Simulation summary

CaMg(AsO<sub>4</sub>)F in C2/c by r2SCAN with HSE06 band edges (remark: only lower bounds) → p type limit above valence band 1.67 eV, n type limit below conduction band 1.22 eV